DFT results

Fe₇NiPtTa₃ (P3m1) by r²SCAN -> shear elastic modulus 85.0 GPa, E 221 GPa, ν 0.30, density ρ 12.6 g/cm3, inverse volume compressibility 182 GPa, universal anisotropy index A^U 0.23
La6Mg2CoIr (I4/m) by r²SCAN -> shear elastic modulus 10.9 GPa, E 30.1 GPa, ν 0.38, density ρ 5.63 g/cm3, inverse volume compressibility 41.3 GPa